According to r2SCAN, a vanadium-on-Al substitution (11-fold site) in trigonal Pt$_2$Al$_3$ in P$\bar{3}$m1 (1 out of 27) has a density of states within about 0.4 eV of the Fermi level of 0.214 states/eV per atom and a spin polarisation near the Fermi level of 13.90 %. According to rMS-RPBEl, tetragonal YRh$_5$SnP$_2$ in P4/mmm has a density of states within about 0.4 eV of the Fermi level of 0.371 states/eV per atom.